[rVV10] MnFeS2 in P-4m2, sheet, 2 layers (remark: doubtful): spin polarisation of the electronic states near the Fermi level = 53.18 %, largest local magnetic moment (spin contribution) = 2.885 μ_B
[vdW-DF3-opt2] TaCl3 in C2/m: ΔE_f = -1.38 eV/atom [measured: TaCl3 (phase not stated): formation enthalpy -130.5 kcal/mol, or -1.415 eV/atom (298 K)]
[r2SCAN] NaPb2RhO6 in R3: resistivity–mean free path product along the worst axis = 80.1 ×10⁻¹⁶ Ω m²
[r²SCAN with HSE06 band edges] MgBe2S3 in Cc, vacancy on the magnesium sublattice (remark: further charges may be stable): no-phonon line energy for electron trapping by the defect in charge state -1 = 2.02 eV, reorganization energy for electron capture by the q = -1 defect = 0.46 eV, mean phonon energy ħω for electron capture at q = -1 = 56 meV, lower bound on the Huang–Rhys factor S for electron capture in charge state -1 = 8.2, classical barrier for nonradiative electron capture in the -1 charge state = 1.35 eV, PL band maximum ħω_max for radiative capture of a CBM electron in charge state -1 = 1.57 eV
[HSE06] Sc5Pd2Au in I4/mcm, neutral scandium antisite on the gold site, supercell size: 32 atoms, reference: pure elements (remark: doubtful: it includes the strain energy of another functional's geometry): defect formation energy = 2.34 eV
[r²SCAN+rVV10] orthorhombic Si2CN4 (100) covered by cubic MgS (100): work of interfacial separation = 0.676 J/m^2, closest atomic contact across the interface = 2.02 Å, interface dipole = -1.53 eV
[r2SCAN] Y2AuGe3 in Fmmm: mean imaginary part of the interband dielectric function from 800 to 2500 nm = 28
[r2SCAN] NaZnSb in P4/nmm, +3% equibiaxial strain in (001), other strain components zero: average nearest-neighbour interatomic distance = 2.956 Å, minimum first-shell distance around Sb = 2.796 Å, longest Sb–neighbour distance in the first coordination sphere = 2.796 Å
[r2SCAN] ZnUO4 in Imma: mass density = 8.21 g/cm3, energy above the lowest-energy combination of other phases = -9 meV atom⁻¹, cohesive energy = 5.76 eV/atom
[r²SCAN + spin-orbit coupling] Li2BeH4 in P2_1/c, free carriers (electrons): Seebeck coefficient at room temperature and a carrier concentration of 1e+18 cm⁻³ = -452 μV K⁻¹, Seebeck coefficient at room temperature and a carrier concentration of 1e+19 cm⁻³ = -259 μV K⁻¹, Seebeck coefficient at room temperature and a carrier concentration of 1e+20 cm⁻³ = -100 μV K⁻¹, Seebeck coefficient at room temperature and a carrier concentration of 1e+21 cm⁻³ = -25 μV K⁻¹
[r²SCAN+U] Ca2LaMn3O9 in Pnma: 2p orbital population per O atom (occupied states) = 5.0, occupied O 2p band centre relative to E_F = -3.51 eV
[r²SCAN+rVV10] Au2InAlTe4 in I-4: electron band mass = 0.04 m_0